Computed values

formula	space group	functional	remark	result
Fe6GeO8	R-3	r²SCAN+U	-	total magnetic moment per formula unit 0.00 μB
CaPt8Zn23	P4/mmm	DFT (PBEsol)	-	net magnetic moment 0.00 μB/formula unit
HfCu3	Pm-3m	r2SCAN meta-GGA	-	magnetic moment per formula unit 0.00 μB
Fe3Ge2O8	C2/m	r²SCAN+U	-	net magnetic moment per formula unit 0.00 μB
Mg8Cd7SnTe8Se8	P1	HSEsol	-	total magnetic moment 0.00 μB/formula unit
Fe3Si	Fm-3m	DFT (PBEsol)	-	total spin moment per formula unit 4.82 μB
Lu2Al3C3N	P6_3/mmc	r2SCAN meta-GGA	-	magnetic moment 0.00 μB per formula unit
GdBiFe2O6	Pmn2_1	r2SCAN meta-GGA	the magnetic order is undecided	total magnetic moment 0.00 μB/formula unit
Ba4ZrSn2RuO12	R-3m	r2SCAN meta-GGA	another spin order may be lower	net moment 2.0 μB/formula unit
tetragonal copper nitroprusside (FeCuC5N6O)	-	DSH	other calculations of this phase find no net moment	net magnetic moment 1.00 μB per formula unit
MnCuCdIn	P4mm	r2SCAN meta-GGA	another spin order may be lower	total spin moment 3.58 μB per formula unit
La2C2Se	C2/c	r2SCAN meta-GGA	-	magnetic moment per formula unit 0.00 μB
Li4WO5	P-1	r²SCAN+U	-	total magnetic moment 0.00 μB/formula unit
TiPtGa	P6_3/mmc	r2SCAN meta-GGA	-	total spin moment 0.00 μB/formula unit
orthorhombic perovskite CaVO3	-	DFT (PBEsol)	-	net magnetic moment 0.25 μB per formula unit
Mg2SiSe4	I-4	r²SCAN+rVV10	-	total spin moment 0.00 μB per formula unit
CuGaSeS	Cc	r2SCAN meta-GGA	-	magnetic moment 0.00 μB/formula unit
Sr2CdUO6	P2_1/c	r2SCAN meta-GGA	-	total magnetic moment 0.00 μB per formula unit
GdNiAl3	I4mm	DFT (PBEsol)	another spin order may be lower	net moment 7.13 μB/formula unit
BaPbRu2O6	P4_2/mcm	DFT (PBEsol)	another spin order may be lower	magnetic moment per formula unit 3.00 μB
ScZrCo2	Cmmm	DFT (PBEsol)	doubtful: two programs disagree under PBEsol; another spin order may be lower	total spin moment 0.95 μB/formula unit
Zr4CN3	P3m1	r2SCAN meta-GGA	-	net moment 0.00 μB per formula unit
LiZr2N3	Cmcm	HSE06 hybrid DFT	-	total spin moment 0.00 μB per formula unit
La3Au3Bi4	I-43d	r2SCAN meta-GGA	-	total magnetic moment 0.00 μB per formula unit